DFT results

With r2SCAN+rVV10, we obtain for monoclinic Ga2O3 a unit cell volume of 208.4 Å³ and a number of formula units Z of 4.

Calculations on CaCdFeTaO6 [R3] with r2SCAN+U yield a unit cell volume (hexagonal axes) of 706.8 Å³, a number of formula units Z of 6 and a volume per atom of 11.78 Å³.

With DFT-PBEsol, we obtain for TiMo3CN [Imm2] a unit cell volume of 143.6 Å³ and a number of formula units Z of 2.

With r2SCAN+U, we obtain for K3Li2Ti2F11 [C2/m] a unit-cell volume of 920.2 Å³, a number of atoms in the cell of 72 and a volume per atom of 12.78 Å³.